DFT results

Rb3AlF6 in C2/m by r2SCAN -> Al-site V$_{zz}$ -0.033 ×10²¹ V/m², (V$_{xx}$ − V$_{yy}$)/V$_{zz}$ at the Al site 0.20, abs(C$_{Q}$) for Al 0.115 MHz, highest ν$_{NQR}$(Al) 0.034 MHz
tetragonal VPdPt$_{2}$ intermetallic in I4/mmm by r2SCAN -> reflectance at 450 nm 67 %, reflectance at 550 nm 63 %, reflectance at 633 nm 63 %, reflectance at 650 nm 63 %
cubic TiW(111) [bcc (111)]/hexagonal Ta$_{2}$GaC(0001) interface by r²SCAN+rVV10 -> interface separation energy 5.07 J/m^2, shortest interatomic distance across the interface 2.52 Å, work function of the film minus that of the substrate -0.58 eV
Co3WN5 in P3m1 by r2SCAN -> calculated density 7.65 g/cc, formation energy ΔE$_{cp}$ relative to the most competing phases 122 meV per atom, E$_{coh}$ per atom 5.16 eV per atom, density of states at the Fermi level 0.29 per eV per atom